First-principles data

AsMg2PSr (P-3m1, #164), 2/2 SL
functional: DFT (LDA)
average electron effective mass: 0.38 mₑ

LiAg2MnCl6 (P1)
functional: r2SCAN+U
average electron effective mass: 4.00 mₑ